We ran r²SCAN+rVV10 on SnBrI (space group No. 12) and found that its volume of the unit cell is 449.0 Å³ and its number of formula units Z is 4.
We ran r2SCAN on Ni5GaAl4 (space group P4/mmm) and found that its volume of the unit cell (10 atoms) is 117.7 Å³ and its volume per atom is 11.77 Å³.
When LuBi2O4Cl (space group P4/mmm) is calculated with r²SCAN+rVV10, the volume of the unit cell (Z = 1) is 128.9 Å³.
We ran PBE on Al$_{2}$O$_{3}$ (space group No. 160) and found that its volume of the unit cell (hexagonal axes) is 140.3 Å³ and its number of atoms in the cell is 15.